Computed values

formula	symmetry	functional	result
La₃CoAl	C2/m, no. 12	r2SCAN	energy above hull 83 meV/atom; cohesive energy 4.17 eV/atom; states at Fermi level 0.74 per eV per atom; unenhanced Sommerfeld coefficient 8.75 mJ/(mol K²); density 6.05 g/cm³
Zr₆BAs₂	P6̄2m, no. 189	r2SCAN	energy above hull 15 meV/atom; cohesive energy 6.01 eV/atom; states at Fermi level 0.24 per eV per atom; unenhanced Sommerfeld coefficient 5.04 mJ/(mol K²); density 6.96 g/cm³
Ti8Ge2Sb	C2/m	r2SCAN	energy above hull 76 meV/atom; cohesive energy 4.79 eV/atom; states at Fermi level 0.77 per eV per atom; unenhanced Sommerfeld coefficient 19.9 mJ/(mol K²); density 5.82 g/cm³; formation energy with spin-orbit coupling -0.451 eV/atom
Mg₁₇PdGa₁₁	Cm, no. 8	r2SCAN	energy above hull 45 meV/atom; cohesive energy 2.38 eV/atom; states at Fermi level 0.35 per eV per atom; unenhanced Sommerfeld coefficient 24.4 mJ/(mol K²); density 3.89 g/cm³
Rb₃Na₂ZnF₉	P3̄m1, no. 164	r2SCAN	energy above hull 34 meV/atom; cohesive energy 3.45 eV/atom; states at Fermi level 0.85 per eV per atom; unenhanced Sommerfeld coefficient 29.9 mJ/(mol K²); density 3.88 g/cm³
Ba6Au5P	Immm	r2SCAN	energy above hull 44 meV/atom; cohesive energy 3.57 eV/atom; states at Fermi level 0.71 per eV per atom; unenhanced Sommerfeld coefficient 20.0 mJ/(mol K²); density 8.10 g/cm³; formation energy with spin-orbit coupling -0.834 eV/atom
Y₂MgNi₉	R3m, no. 160	r2SCAN	energy above hull 4 meV/atom; cohesive energy 4.63 eV/atom; states at Fermi level 0.71 per eV per atom; unenhanced Sommerfeld coefficient 19.9 mJ/(mol K²); density 7.44 g/cm³
Sc₃Zr₂Co₂	C2/m, no. 12	r2SCAN	energy above hull 61 meV/atom; cohesive energy 4.84 eV/atom; states at Fermi level 0.78 per eV per atom; unenhanced Sommerfeld coefficient 12.88 mJ/(mol K²); density 5.27 g/cm³
Y₄ScAs₅	I4/m, no. 87	r2SCAN	energy above hull 20 meV/atom; cohesive energy 5.24 eV/atom; states at Fermi level 0.08 per eV per atom; unenhanced Sommerfeld coefficient 1.9 mJ/(mol K²); density 5.39 g/cm³
Au₂Ga₃	P3̄m1, no. 164	r2SCAN	energy above hull 90 meV/atom; cohesive energy 3.20 eV/atom; states at Fermi level 0.33 per eV per atom; unenhanced Sommerfeld coefficient 3.95 mJ/(mol K²); density 10.56 g/cm³; formation energy with spin-orbit coupling -0.150 eV/atom
Hf2WSi2	P4/mbm	r2SCAN	energy above hull 0.0 meV/atom; cohesive energy 6.75 eV/atom; states at Fermi level 0.25 per eV per atom; unenhanced Sommerfeld coefficient 2.90 mJ/(mol K²); density 12.01 g/cm³; formation energy with spin-orbit coupling -0.750 eV/atom
TaNbCo	Fmmm, no. 69	r2SCAN	energy above hull 0.0 meV/atom; cohesive energy 6.51 eV/atom; states at Fermi level 0.79 per eV per atom; unenhanced Sommerfeld coefficient 5.58 mJ/(mol K²); density 12 g/cm³; formation energy with spin-orbit coupling -0.145 eV/atom
Sc₃Au₄Zn₂	C2/m, no. 12	r2SCAN	energy above hull 49 meV/atom; cohesive energy 3.88 eV/atom; states at Fermi level 0.52 per eV per atom; unenhanced Sommerfeld coefficient 11.07 mJ/(mol K²); density 10.65 g/cm³; formation energy with spin-orbit coupling -0.714 eV/atom
Mg₄Rh₂Cu	R3̄m, no. 166	r2SCAN	energy above hull 93 meV/atom; cohesive energy 3.37 eV/atom; states at Fermi level 0.33 per eV per atom; unenhanced Sommerfeld coefficient 5.39 mJ/(mol K²); density 5.23 g/cm³
BaAuSnTe3	P21/m	r2SCAN+rVV10	energy above hull 78 meV/atom; cohesive energy 3.59 eV/atom; states at Fermi level 0.35 per eV per atom; unenhanced Sommerfeld coefficient 4.98 mJ/(mol K²); density 6.94 g/cm³; formation energy with spin-orbit coupling -0.748 eV/atom
Y₄ZrN₅	I4/m, no. 87	r2SCAN	energy above hull 9 meV/atom; cohesive energy 6.58 eV/atom; states at Fermi level 0.15 per eV per atom; unenhanced Sommerfeld coefficient 3.4 mJ/(mol K²); density 6.13 g/cm³
Ta₄Nb₅Mo	P4/mmm, no. 123	r2SCAN	energy above hull 29 meV/atom; cohesive energy 6.98 eV/atom; states at Fermi level 1.22 per eV per atom; unenhanced Sommerfeld coefficient 28.7 mJ/(mol K²); density 12.01 g/cm³; formation energy with spin-orbit coupling -0.026 eV/atom
TiTa₂Au	P4mm, no. 99	r2SCAN	energy above hull 100 meV/atom; cohesive energy 6.15 eV/atom; states at Fermi level 0.91 per eV per atom; unenhanced Sommerfeld coefficient 8.56 mJ/(mol K²); density 14.47 g/cm³; formation energy with spin-orbit coupling -0.167 eV/atom
TiAgGa₂	P4/mmm, no. 123	r2SCAN	energy above hull 83 meV/atom; cohesive energy 3.59 eV/atom; states at Fermi level 0.41 per eV per atom; unenhanced Sommerfeld coefficient 3.84 mJ/(mol K²); density 7.71 g/cm³
Cu₂HgSnTe₂S₂	Fmm2, no. 42	r2SCAN+rVV10	energy above hull 78 meV/atom; cohesive energy 3.18 eV/atom; states at Fermi level 0.04 per eV per atom; unenhanced Sommerfeld coefficient 0.72 mJ/(mol K²); density 6.31 g/cm³; formation energy with spin-orbit coupling -0.231 eV/atom
Nb₄MoSn₂Si	I4/mcm, no. 140	r2SCAN	energy above hull 42 meV/atom; cohesive energy 5.63 eV/atom; states at Fermi level 0.65 per eV per atom; unenhanced Sommerfeld coefficient 12.24 mJ/(mol K²); density 8.58 g/cm³; formation energy with spin-orbit coupling -0.318 eV/atom
Rb3AgMg2Cl9	P-3m1	r2SCAN+rVV10	energy above hull 48 meV/atom; cohesive energy 3.35 eV/atom; states at Fermi level 0.16 per eV per atom; unenhanced Sommerfeld coefficient 5.9 mJ/(mol K²); density 3.21 g/cm³
ZrTi₃	Pmm2, no. 25	r2SCAN	energy above hull 71 meV/atom; cohesive energy 4.86 eV/atom; states at Fermi level 0.88 per eV per atom; unenhanced Sommerfeld coefficient 8.32 mJ/(mol K²); density 5.16 g/cm³
La₂Pd₄As₃P	P4̄m2, no. 115	r2SCAN	energy above hull 14 meV/atom; cohesive energy 4.65 eV/atom; states at Fermi level 0.30 per eV per atom; unenhanced Sommerfeld coefficient 7.0 mJ/(mol K²); density 8.25 g/cm³